Computed values

[r2SCAN+D3(BJ)] C6H10Br2N2Pt (space group P21/c): unit cell volume = 975.9 Å³, number of formula units Z = 4
[HSE06 hybrid DFT] BeSiAs2 (space group Pmn21, orthorhombic): unit cell volume (8 atoms) = 151.0 Å³, volume per atom = 18.88 Å³
[HSE06 hybrid DFT] M'-yttrium tantalate: unit cell volume (12 atoms) = 147.1 Å³
[GGA-PBEsol] Sc6ZnS2 (space group P-6, hexagonal): unit cell volume (Z = 1) = 165.0 Å³